Calculated properties

optB86b-vdW run on SiSe2 (space group P-3m1) finished: magnetic moment = 0.00 μB per formula unit
r2SCAN+rVV10 run on CuFe2GaTe4 (space group I-42m) finished: magnetic moment = 0.00 μB per formula unit
HSE06 hybrid DFT run on Nb₂O₃F₃ (space group P2) (remark: the magnetic order is undecided) finished: magnetic moment = 0.00 μB per formula unit
r2SCAN meta-GGA run on tetragonal MnCuAs finished: magnetic moment = 0.00 μB per formula unit
WC run on CsCl-type PuS (remark: another spin order may be lower) finished: magnetic moment = 5.83 μB per formula unit
DFT (PBE) run on α′-CoFe finished: magnetic moment = 4.54 μB per formula unit
r2SCAN+U run on iron rhodium oxide (FeRh₂O₆) (space group P-31m) finished: magnetic moment = 2.00 μB per formula unit
optB86b-vdW run on thallium gold chloride (TlAuCl₄) (space group C2/c) finished: magnetic moment = 0.00 μB per formula unit
r2SCAN+rVV10 run on rubidium mercury bromide (Rb₂HgBr₄) (space group P2₁/m) finished: magnetic moment = 0.00 μB per formula unit
r2SCAN+rVV10 run on aluminum tin oxide (Al₄SnO₇) (space group Pmn2₁) finished: magnetic moment = 0.00 μB per formula unit
r2SCAN meta-GGA run on intermetallic Ta₃VRu₄ (space group Pmmm) finished: magnetic moment = 0.00 μB per formula unit
HSE06 hybrid DFT run on CsKMnCl₄Br₂ (space group I-4m2) (remark: another spin order may be lower) finished: magnetic moment = 3.00 μB per formula unit
r2SCAN meta-GGA run on BaIrPtS5O (space group P1) (remark: another spin order may be lower) finished: magnetic moment = 1.00 μB per formula unit
r2SCAN meta-GGA run on intermetallic Co₂AgCu₂ (space group R-3m) (remark: another spin order may be lower) finished: magnetic moment = 3.63 μB per formula unit
DFT-LDA run on MgCu2-type YFe₂ finished: magnetic moment = 2.6 μB per formula unit
r2SCAN meta-GGA run on tantalum niobium silicide (Ta₂NbSi) (space group I-4) finished: magnetic moment = 0.00 μB per formula unit
r2SCAN+rVV10 run on Bi₂O₂S (space group Amm2) finished: magnetic moment = 0.00 μB per formula unit
mBEEF run on FePdNi (space group C2/m) finished: magnetic moment = 4.12 μB per formula unit
r2SCAN meta-GGA run on rhodium palladium zinc telluride (Rh₇PdZn₆Te) (space group P4mm) finished: magnetic moment = 0.00 μB per formula unit
r2SCAN meta-GGA run on CsTa₂O₅(OH) (space group Cc) finished: magnetic moment = 0.00 μB per formula unit
r2SCAN+rVV10 run on vacancy-ordered double perovskite Rb₂PdBr₆ finished: magnetic moment = 0.00 μB per formula unit
r2SCAN+U run on FeAsO₄·H₂O (space group C2/c) finished: magnetic moment = 0.00 μB per formula unit
r2SCAN+U+rVV10 run on cesium iron iodide (CsFeI₄) (space group P2₁/c) finished: magnetic moment = 0.00 μB per formula unit
r2SCAN meta-GGA run on iron nickel bismuth oxide (FeNiBi₂O₈) (space group Imm2) (remark: another spin order may be lower) finished: magnetic moment = 5.94 μB per formula unit
HSE06 hybrid DFT run on nickel gallium oxide (Ni₅Ga₂O₈) (space group Immm) (remark: the magnetic order is undecided) finished: magnetic moment = 2.00 μB per formula unit
r2SCAN meta-GGA run on Rb₂V₂Br₃Cl₃ (space group Pm) (remark: not the ground state; doubtful: two programs disagree under PBEsol) finished: magnetic moment = 6.0 μB per formula unit
r2SCAN meta-GGA run on nickel silicide (NiSi₄) (space group P3m1) finished: magnetic moment = 0.00 μB per formula unit
r2SCAN+rVV10 run on magnesium zinc oxide (Mg₃ZnO₄) (space group Cm) finished: magnetic moment = 0.00 μB per formula unit
HSE06 hybrid DFT run on TlAgGa₂Al₈S₁₆ (space group I-4m2) finished: magnetic moment = 0.00 μB per formula unit
r2SCAN meta-GGA run on Ca₃CuN₂S (space group P4/mmm) (remark: another spin order may be lower) finished: magnetic moment = 1.00 μB per formula unit
r2SCAN meta-GGA run on Ca2ErCu3 (space group P3m1) (remark: 4f moments left out) finished: magnetic moment = 0.00 μB per formula unit
r2SCAN meta-GGA run on lithium magnesium germanide (Li₂MgGe) (space group R-3m) finished: magnetic moment = 0.00 μB per formula unit